Calculated properties

formula	space group	case	measured	theory	remark	result
TiAl2	P21/m	-	-	DFT-r2SCAN	-	electronic density of states near the Fermi level (within about 0.2 eV) 0.664 states/eV per atom; Drude ħω_p (rms average over x, y and z) 3.734 eV; orientation-averaged ρλ product 13.47 10⁻¹⁶ Ω m²
Mo4GeSn3	P-43m	-	-	DFT-r2SCAN	-	electronic density of states near the Fermi level (within about 0.2 eV) 0.220 states/eV per atom; spin polarization ratio near the Fermi energy 13.26 %; maximum local spin moment 1.901 Bohr magnetons
ZrNb3Al2C2	P3m1	-	-	r2SCAN+rVV10	-	electronic density of states near the Fermi level (within about 0.2 eV) 0.372 states/eV per atom
CoNi2Al	R-3m	using the CoNi2Cu cell parameters	-	DFT-PBEsol	-	electronic density of states near the Fermi level (within about 0.2 eV) 0.914 states/eV per atom; Fermi velocity averaged over the Fermi surface 3.055 10⁵ m/s; spin polarization ratio near the Fermi energy -43.80 %; maximum local spin moment 1.598 Bohr magnetons
L21 MnCo2Ge	-	-	ordered moment = 3.6 μB (L21, for Mn)	DFT (LDA)	-	electronic density of states near the Fermi level (within about 0.2 eV) 0.351 states/eV per atom; Fermi velocity averaged over the Fermi surface 4.642 10⁵ m/s; spin polarization ratio near the Fermi energy 71.38 %; maximum local spin moment 2.912 Bohr magnetons; magnetocrystalline anisotropy energy E_MCA (positive favors an easy axis) 0.000 meV per atom; MAE per unit volume (positive for easy-axis anisotropy) 0.000 MJ/m³
HfTeSe	C2/m	6 GPa	-	rev-vdW-DF2	-	electronic density of states near the Fermi level (within about 0.2 eV) 0.215 states/eV per atom
HfTi5Sn4	P4/m	biaxially strained by +1.5% in the (001) plane	-	HSEsol	-	electronic density of states near the Fermi level (within about 0.2 eV) 0.596 states/eV per atom
orthorhombic chromium monoboride	-	-	-	LDA (VWN)	-	electronic density of states near the Fermi level (within about 0.2 eV) 0.683 states/eV per atom; Fermi velocity averaged over the Fermi surface 3.364 10⁵ m/s
MnCo5As	P4/mmm	-	-	DFT-r2SCAN	doubtful: it relaxed to a cell whose proportions differ from the given one's by over 8%	electronic density of states near the Fermi level (within about 0.2 eV) 0.678 states/eV per atom; spin polarization ratio near the Fermi energy -49.09 %; stiffness matrix element C11 130.4 GPa; stiffness matrix element C12 136.1 GPa; stiffness matrix element C13 122.8 GPa; stiffness matrix element C33 173.5 GPa
Pd3Co3Pt2Ni2	P4mm	-	-	DFT-r2SCAN	-	electronic density of states near the Fermi level (within about 0.2 eV) 0.957 states/eV per atom; spin polarization ratio near the Fermi energy -69.74 %; maximum local spin moment 2.118 Bohr magnetons
Pt5CdP	P4/mmm	-	-	WC	-	electronic density of states near the Fermi level (within about 0.2 eV) 0.453 states/eV per atom
AuSn	Cmmm	-	AuSn (δ, P63/mmc): Young's modulus = 71 GPa (polycrystal, resonance), Poisson's ratio = 0.3 (polycrystal, resonance)	DFT-PBEsol	-	electronic density of states near the Fermi level (within about 0.2 eV) 0.438 states/eV per atom; Fermi velocity averaged over the Fermi surface 11.80 10⁵ m/s; Hill shear modulus 5.14 GPa; modulus of elasticity (Hill average) 15.13 GPa; relative energy vs. the P4/mmm polymorph 3.91 meV per atom; ν (Hill average) 0.472